{"compound": "In5AgSe8", "space_group": "P-42m", "method": "r²SCAN+rVV10", "net magnetic moment [μB/formula unit]": 0.00}
{"compound": "ZrBi3", "space_group": "P21/m", "method": "r²SCAN+D4", "net magnetic moment [μB/formula unit]": 0.00}
{"compound": "Mn6Hg2CN", "space_group": "P4/mmm", "method": "revPBE", "remark": "another spin order may be lower", "net magnetic moment [μB/formula unit]": 19.11}
{"compound": "PbB2TeO6", "space_group": "R-3", "method": "r²SCAN+rVV10", "net magnetic moment [μB/formula unit]": 0.00}